Computed values

The (11$\bar{2}$0) surface of CsO$_3$Br [R3m, #160] (9.7 Å film) was studied in PBEsol+D3, where its surface electron affinity equals 1.62 eV.
The (11-20) surface of Rb4SSe [R-3m] (8.3 Å film) was studied in DFT-r2SCAN, where its surface electron affinity equals 1.51 eV.